Computed values

Q: What does DFT (r2SCAN) give for Sr2MgAg2 (space group C2/m)?
A: The Sr 4d partial density of states at the Fermi level per eV per Sr atom is 0.64 and the Ag 4d partial density of states at the Fermi level per eV per Ag atom is 0.027.

Task: estimate the r²SCAN+U result for GeVO4 (space group I41md).
Answer: bulk elastic modulus 259 GPa